{"compound": "Ag2HgGeTeS3", "space_group": "Cm", "method": "r2SCAN", "magnetic moment per formula unit [μB]": 0.00}
{"compound": "Eu2H3F", "space_group": "P-3m1", "method": "PBEsol", "remark": "another spin order may be lower", "magnetic moment per formula unit [μB]": 14.00}